| compound | symmetry | method | result |
|---|---|---|---|
| Sr2UZnO6 | No. 225 | PET-OMat-S (machine-learned potential) | cell volume 577.6 Å³; number of atoms in the cell 40 |
| CaBeSbH | P3m1 | PET-OMat-S (machine-learned potential) | unit cell volume 69.78 Å³; number of formula units Z 1 |